First-principles data

Sr2MgSb2 in Cmc21 (at 300 K) was studied in r2SCAN+rVV10, where its κ_L along a equals 2.6 W m-1 K-1, its κ_ph ∥ b equals 1.6 W m-1 K-1 and its c-axis phonon thermal conductivity k_ph equals 2.0 W m-1 K-1.

Within r2SCAN+U, manganese gallium iridium oxide (MnGaIrO6) in C2/c (calculated at 600 K) is found to have a phononic part of the thermal conductivity of 4.7 W m-1 K-1, a lattice thermal conductivity without isotope scattering of 4.7 W m-1 K-1, a lattice contribution to the thermal conductivity with 100 nm grains of 3.5 W m-1 K-1, a thermal diffusivity due to phonons of 1.3 mm²/s, a volumetric heat capacity at constant volume of 3.70 MJ/(m³ K) and a heat-capacity-weighted mean anharmonic linewidth relative to frequency (%) of 3.3.

Within DFT (r2SCAN), C15 TaCo2 in Fd-3m (calculated at 300 K) (remark: metallic, and in good metals electrons carry most of the heat; the lattice part leaves out scattering by electrons, so may be too high) is found to have a phononic part of the thermal conductivity of 15 W m-1 K-1, a lattice thermal conductivity without isotope scattering of 15 W m-1 K-1, a lattice contribution to the thermal conductivity with 100 nm grains of 11 W m-1 K-1, a thermal diffusivity due to phonons of 5.2 mm²/s, a volumetric heat capacity at constant volume of 3.00 MJ/(m³ K) and a heat-capacity-weighted mean anharmonic linewidth relative to frequency (%) of 0.49.

copper tungsten oxide (Cu2WO4) in P-1 (calculated at 300 K) was studied in DFT (r2SCAN), where its phononic part of the thermal conductivity equals 1.2 W m-1 K-1, its lattice thermal conductivity without isotope scattering equals 1.2 W m-1 K-1, its lattice contribution to the thermal conductivity with 100 nm grains equals 1.1 W m-1 K-1, its thermal diffusivity due to phonons equals 0.47 mm²/s and its volumetric heat capacity at constant volume equals 2.57 MJ/(m³ K).

Ba2SiN2 in Cmce (calculated at 300 K) was studied in DFT (r2SCAN) (remark: metallic, and in good metals electrons carry most of the heat; the lattice part leaves out scattering by electrons, so may be too high), where its κ_L along a equals 2.1 W m-1 K-1, its κ_ph ∥ b equals 1.8 W m-1 K-1 and its c-axis phonon thermal conductivity k_ph equals 1.4 W m-1 K-1.

Within r2SCAN+rVV10, ZnAl2Te2Se2 in P1 (calculated at 300 K) is found to have a phononic part of the thermal conductivity of 7.5 W m-1 K-1, a lattice thermal conductivity without isotope scattering of 7.8 W m-1 K-1, a lattice contribution to the thermal conductivity with 100 nm grains of 3.7 W m-1 K-1, a thermal diffusivity due to phonons of 5.3 mm²/s, a volumetric heat capacity at constant volume of 1.42 MJ/(m³ K) and a heat-capacity-weighted mean anharmonic linewidth relative to frequency (%) of 0.76.

perovskite HoScO3 (calculated at 300 K) was studied in DFT (r2SCAN), where its κ_L along a equals 2.7 W m-1 K-1, its κ_ph ∥ b equals 2.8 W m-1 K-1 and its c-axis phonon thermal conductivity k_ph equals 2.7 W m-1 K-1.

calcium scandium iridium oxide (CaScIrO6) in P-31c (calculated at 600 K) was studied in DFT (r2SCAN), where its κ_L along a equals 2.7 W m-1 K-1, its κ_ph ∥ b equals 2.7 W m-1 K-1 and its c-axis phonon thermal conductivity k_ph equals 1.6 W m-1 K-1.